DFT results

We ran DFT-PBEsol on Co2GaAl (P4/mmm) and found that its cell volume V is 45.37 Å³ and its number of formula units Z is 1. We ran DFT (r2SCAN) on InGa3As4 (Pm) and found that its cell volume V is 193.0 Å³, its number of formula units Z is 1 and its volume per atom is 24.13 Å³. We ran hybrid DFT (HSE06) on Ti2Co3NiSiGe3 (P1) and found that its cell volume V (10 atoms) is 132.6 Å³. When Ba2SiO4 (Pnma) is calculated with DFT (r2SCAN), the cell volume V (Z = 4) is 523.9 Å³. When InGa2Al2Sb5 (Imm2) is calculated with DFT-PBE, the cell volume V is 626.1 Å³, the number of atoms in the cell is 20 and the volume per atom is 31.30 Å³. When CsRbLi4P2 (Pmm2) is calculated with PET-MAD-S 1.6+D3(BJ) (machine-learned potential), the cell volume V is 188.0 Å³ and the number of formula units Z is 1. We ran DFT (r2SCAN) on PdHg (I41/amd) and found that its cell volume V is 140.5 Å³ and its number of formula units Z is 4. We ran PBE+D3(BJ) on rock-salt SrO (Fm-3m) and found that its cell volume V is 137.3 Å³, its number of formula units Z is 4 and its volume per atom is 17.16 Å³.